Task: estimate the r2SCAN+rVV10 result for matlockite-type BiOI.
Answer: barrier height for layer gliding 5.23 meV/Å² and interlayer slip barrier (harder-to-shear interface if there are two) 5.23 meV/Å²